Simulation summary

Formula  Space group  Functional  Result
Y3CoAl3Si2  P-62m  r2SCAN  energy above hull 0.0 meV/atom; cohesive energy 4.86 eV/atom; states at Fermi level 0.26 per eV per atom; unenhanced Sommerfeld coefficient 5.58 mJ/(mol K²); density 4.55 g/cm³
Ag₄Au₂Ga  Cmmm  r2SCAN  energy above hull 84 meV/atom; cohesive energy 3.04 eV/atom; states at Fermi level 0.27 per eV per atom; unenhanced Sommerfeld coefficient 4.41 mJ/(mol K²); density 11.57 g/cm³; formation energy with spin-orbit coupling -0.018 eV/atom